[r2SCAN+rVV10] TaCo5 (Cmmm): conventional cell volume (12 atoms) = 138.4 Å³
[GFN1-xTB (tight binding)] ordered Ga0.75Al0.25As (P-4m2): conventional cell volume = 187.2 Å³, number of atoms in the cell = 8, volume per atom = 23.40 Å³
[PET-MAD-S 1.6 (machine-learned potential)] In4NP2As (P3m1): conventional cell volume = 188.7 Å³, number of atoms in the cell = 8
[vdW-DF3-opt2] PbZnSe2 (Pmmn): conventional cell volume (Z = 2) = 214.9 Å³